Simulation summary

DD-RSH-CAM predicts that a P substitutional on Se in TeSe (space group P1) (Wyckoff position 1a (0.73, 0.77, 0.84)) has an ε(+/−) − Ev of 0.13 eV and an Ec − ε(+/−) of 0.75 eV.